Calculated properties

Crystal; Space group; Theory; Reflectivity at 450 nm [%]; Reflectivity at 550 nm [%]; Reflectivity at 633 nm [%]; Reflectivity at 650 nm [%]
TiNbInC; No. 187; r²SCAN; 50; 49; 46; 47
Nd3NiGa10; Pmmm; r²SCAN; 52; 56; 57; 56